First-principles data

| Compound | Space group | Functional | ΔE<sub>f</sub> [eV per atom] | lab value |
|---|---|---|---|---|
| antifluorite Li<sub>2</sub>Te | Fm-3m | r²SCAN+rVV10, corrected for spin-orbit coupling | -1.2 | formation enthalpy = -85 kcal/mol (298 K) |
| CdIn<sub>2</sub>O<sub>4</sub> | P-42m | HSE06 | -1.2 | - |